Computed values

Q: What does r²SCAN give for Zr3Ta2C5 (space group R-3m, no. 166)?
A: The E_above_hull is 6 meV atom⁻¹, the E_coh per atom is 8.02 eV atom⁻¹, the density of states at the Fermi energy is 0.24 per eV per atom, the bare Sommerfeld coefficient is 5.8 mJ/(mol K²), the calculated density is 9.47 g/cm3 and the ΔHf (incl. SOC) is -0.914 eV atom⁻¹.

Q: What does PBEsol, harmonic give for Zr2BeGeTe (space group P-6m2, no. 187) (element: Ge)?
A: The upper bound over lower bound of the lowest phononic bandgap from DFT-PBEsol (taken as 1 without a gap) is 1.28, the ZPE (PBEsol) is 44.8 meV atom⁻¹, the S_vib (298 K, PBEsol) is 136.5 J/(mol K), the normalized first moment of the Ge partial phonon DOS (PBEsol) is 208 cm-1, the mean force constant of Ge (PBEsol) is 223 N/m and the PBEsol rms displacement of Ge along one axis at 0 K is 0.036 Å.

Q: What does PBEsol+DMFT give for TiAl3 (space group P-1, no. 2)?
A: The electronic heat capacity coefficient is 4.432 mJ/(mol K²).

Q: What does r2SCAN+rVV10 give for SrAu2Te2 (space group P-3m1)?
A: The Cv(50 K) is 76.5 J/(mol K), the Cv(100 K) is 107.0 J/(mol K), the Cv(200 K) is 119.5 J/(mol K), the Cv(298 K) is 122.5 J/(mol K), the Cv(600 K) is 124.0 J/(mol K) and the Cv(1000 K) is 124.5 J/(mol K).

Q: What does r²SCAN give for Ti2Cu3 (space group I4/mmm, no. 139)?
A: The E_above_hull is 40 meV atom⁻¹, the E_coh per atom is 4.31 eV atom⁻¹, the density of states at the Fermi energy is 0.53 per eV per atom, the bare Sommerfeld coefficient is 6.20 mJ/(mol K²) and the calculated density is 6.97 g/cm3.

Q: What does r2SCAN+DMFT at 600 K with a fixed double counting give for Ti2Co3RuIn2 (space group Pn-3m, no. 224) (double counting: fixed, bands: r2scan, kelvin: 600)?
A: The magnetic-ion PDOS normalized to the total DOS at the poorer DMFT gap edge (0 when the gap is absent or determined by a wide band) is 0.00 % and the electronic heat capacity coefficient by DMFT is 21.6 mJ/(mol K²).

Q: What does r²SCAN give for Ti4InSnN2 (space group P-6m2)?
A: The E_above_hull is 9 meV atom⁻¹, the E_coh per atom is 5.43 eV atom⁻¹, the density of states at the Fermi energy is 0.58 per eV per atom, the bare Sommerfeld coefficient is 10.88 mJ/(mol K²), the calculated density is 6.58 g/cm3 and the ΔHf (incl. SOC) is -1.183 eV atom⁻¹.

Q: What does r²SCAN give for Ag2GaBi (space group R-3m, no. 166)?
A: The E_above_hull is 152 meV atom⁻¹, the E_coh per atom is 2.58 eV atom⁻¹, the density of states at the Fermi energy is 0.35 per eV per atom, the bare Sommerfeld coefficient is 3.36 mJ/(mol K²), the calculated density is 9.47 g/cm3 and the ΔHf (incl. SOC) is 0.143 eV atom⁻¹.

Q: What does r2SCAN+rVV10 give for CuSb2F12 (space group P-1)?
A: The Cv(50 K) is 68 J/(mol K), the Cv(100 K) is 153 J/(mol K), the Cv(200 K) is 253 J/(mol K), the Cv(298 K) is 302 J/(mol K), the Cv(600 K) is 351 J/(mol K) and the Cv(1000 K) is 366 J/(mol K).

Q: What does PBEsol+DMFT give for a Zr3Mn2Au(110) slab (space group P4/mmm, no. 123) (4.5-Å-thick slab)?
A: The electronic heat capacity coefficient is 16.266 mJ/(mol K²).

Q: What does r2SCAN+rVV10 give for non-crystalline SiB2N3H4 (ρ = 2.261 g/cm³) (remark: a learned potential made the glass)?
A: The S_vib(300 K) is 0.783 k_B per atom and the zero-point energy is 194 meV atom⁻¹.

Task: estimate the r2SCAN, quasi-harmonic to first order, at constant pressure, with the electrons' part, if any result for MnCo (space group Pm-3m, no. 221).
Answer: heat capacity at constant pressure at 300 K (r2SCAN) 46.6 J/(mol K)

Q: What does PBEsol+DMFT give for Sc2NiTl (space group P4/mmm, no. 123)?
A: The electronic heat capacity coefficient is 5.568 mJ/(mol K²).

Task: estimate the PBEsol+DMFT result for ZrFeGa5 (space group P4/mmm, no. 123).
Answer: electronic heat capacity coefficient 6.972 mJ/(mol K²)

Q: What does PBEsol+DMFT give for MgV4Co5 (space group P4/mmm, no. 123)?
A: The electronic heat capacity coefficient is 106.1 mJ/(mol K²).

Q: What does r²SCAN give for CaYCuSi3 (space group Fmmm)?
A: The E_above_hull is 18 meV atom⁻¹, the E_coh per atom is 4.68 eV atom⁻¹, the density of states at the Fermi energy is 0.38 per eV per atom, the bare Sommerfeld coefficient is 5.46 mJ/(mol K²) and the calculated density is 3.97 g/cm3.